Computed values

r2SCAN predicts that orthorhombic CsLiTiS₃ (Cmcm) has a CBM effective mass of 0.84 mₑ.
r²SCAN+U predicts that cubic Rb₂KWF₆ (Fm-3m) has a μ_0M_s of 0.19 T.
PBEsol+DMFT at 600 K with a fixed double counting, paramagnetic predicts that V6Rh7Bi7 (R3) (double counting: fixed, kelvin: 600) has a theoretical paramagnetic-phase band gap from dynamical mean-field theory of 0.0 eV, a DMFT mass enhancement of 1.58, a DMFT-calculated electronic heat capacity coefficient per f.u. of 68.6 mJ/(mol K²), a maximum persistent local magnetic moment along one axis in the paramagnetic state (DMFT) of 0.65 μ_B and a largest equal-time local moment along one axis in DMFT of 2.06 μ_B.
r²SCAN-L gives W2GaC (R-3m) an E_form of 0.2 eV/atom.
GFN1-xTB (tight binding) gives Ge5C (P3m1) an average volume per atom of 21 Å³ per atom.
r²SCAN+U predicts that MgV4O10 (Pmm2) has a m*h,a of 3.4 mₑ and a mh* along b of 47 mₑ.
r2SCAN predicts that monoclinic NbON (P2₁/m) has a CBM effective mass of 0.64 mₑ.
r2SCAN gives In3Ga (Fm-3m) a mean Bader charge on indium atoms of 0.04 e and a mean Bader charge on gallium atoms of -0.12 e.
r2SCAN gives KLiSn (Cmcm) an E_form of -0.2 eV/atom.
r2SCAN gives rhombohedral Au₁₂Zn₆In (R-3) an Au 5d PDOS at EF (states/eV/Au atom) of 0.069, a Zn 3d PDOS at EF (states/eV/Zn atom) of 0.005, an In 5s PDOS at EF (states/eV/In atom) of 0.11 and an In 5p PDOS at EF (states/eV/In atom) of 0.44.
r2SCAN gives NpHfN2Te (P21/m) a theoretical smallest direct band-gap energy Eg,dir of 0.72 eV and a theoretical Eg^SOC of 0.58 eV.
r2SCAN predicts that monoclinic Sm₂OS₂(001) surface (P2₁/c) (S-terminated, with S and O beneath) has a surface formation energy of 0.9 J/m2.
r2SCAN gives trigonal SrLaCu₂Si₂ (P-3m1) an absorption cross section per particle volume (C_abs/V) for a small sphere immersed in water, 400 to 700 nm of 23 μm²/μm³ and an absorption cross section per particle volume (C_abs/V) for a small sphere immersed in water, 700 to 1350 nm of 6.0 μm²/μm³.
r2SCAN predicts that cubic Y₂Rh₂O₇ (Fd-3m) has an Y 4d PDOS at EF (states/eV/Y atom) of 0.038, a Rh 4d PDOS at EF (states/eV/Rh atom) of 0.86 and an O 2p PDOS at EF (states/eV/O atom) of 0.14.
TASK gives cubic TiRuIrAl(110) surface (F-43m) (12.8 Å slab) a work function φ of 4.2 eV.
r²SCAN+rVV10 predicts that TaP(001) [I4₁md] deposited on LaCd(110) [Pm-3m] has a minimum distance across the interface d_min of 2.94 Å.